According to r2SCAN+rVV10, Sr3La(CN2)2F5 (Cm, monoclinic) has a volume per atom of 14 Å3/atom. At the r²SCAN level, α-quartz silicon dioxide (P3_221, trigonal) shows a misfit strain for the best symmetry-preserving match to 4H-SiC(0001) of 8.3 %, a MCIA on 4H-SiC(0001) (mismatch ≤ 2%) of 131 Å², a misfit strain for the best simple symmetry-preserving match to 4H-SiC(0001) of 8.3 % and an epitaxial strain on 4H-SiC(0001) at the optimal simple lattice match of 8.3 %. At the r2SCAN+SOC level, FrK2Cu3As2 (R-3m, rhombohedral) shows a spin-splitting energy ΔE (VB) of 0.00 meV, a VB spin-splitting coefficient α of 0.00 eV Å, a spin-orbit-induced spin splitting in the conduction band of 0.00 meV and a spin-splitting parameter α of the conduction band of 0.00 eV Å. According to r2SCAN with HSE06 band edges, S at the F position (S(F)) in AgSbF6 (silver hexafluoroantimonate(V)) (Ia-3, cubic) (remark: further charges may be stable) has a 0–0 transition energy for hole capture starting from charge state -1 of 2.26 eV. At the r²SCAN level, SrCr2O4 (001) (Pmmn, orthorhombic) shows a surface formation energy of 1.6 J m⁻². According to r2SCAN with HSE06 band edges, In on Si's site in hexagonal WSi2 (P6222) has a (0/−) charge transition level above the VBM of 0.00 eV and a (0/−) charge transition level below the CBM of 0.44 eV. According to r2SCAN+rVV10, C5H14AsF3O2P2 (P-1, triclinic) has a modulus of rigidity (G) of 7.2 GPa, an E of 18.8 GPa, a Poisson's ratio σ of 0.30, a density of 1.96 g/cc, a bulk modulus of 15.2 GPa and a universal anisotropy of 0.85. According to r2SCAN with HSE06 band edges, interstitial Y (Y(i)) in T-yttrium tantalate (I4_1/a, tetragonal) (remark: further charges may be stable) has a 0–0 transition energy for hole capture starting from charge state +2 of 3.99 eV, a Franck-Condon shift dFC for capture of a hole by a center of charge +2 of 0.62 eV, a mean energy of the phonons coupled to hole capture by a centre of charge +2 of 63 meV, a classical barrier height Eb for nonradiative h⁺ capture at q = +2 of 4.58 eV, a peak emission energy Eem for hole capture at charge +2 (if radiative) of 3.37 eV and a FWHM at 300 K of the luminescence from hole capture by a centre of charge +2 of 0.51 eV. At the r²SCAN level, YMg3Ag2 (P6_3/mmc, hexagonal) shows an EFG tensor eigenvalue Vzz for Y of -3.27 ×10²¹ V/m², a ηQ(Y) of 0.00, an EFG tensor eigenvalue Vzz for Ag of 1.10 ×10²¹ V/m² and a ηQ(Ag) of 0.00. At the r²SCAN level, ordered Sc0.5In0.25Al0.25N (Pm, monoclinic) (+2% uniaxial strain along [010]) (remark: without LO-TO splitting) shows a highest-frequency Γ mode without LO–TO splitting of 672 cm⁻¹. According to r²SCAN, ThVO4Br (C2/m, monoclinic) has a c-axis hole effective mass of 0.37 m₀. According to r²SCAN, MgGeP2 (P-4m2) (at 300 K) has a lattice thermal conductivity (kL) of 31 W/mK, a lattice contribution to thermal conductivity in the isotopically pure limit of 33 W/mK, a lattice thermal conductivity κL for 100 nm grains of 14 W/mK, a lattice heat diffusivity of 19 mm²/s, a heat capacity at constant volume (Cv) of 1.64 MJ/(m³ K) and a heat-capacity-weighted anharmonic linewidth (% of frequency) of 0.67.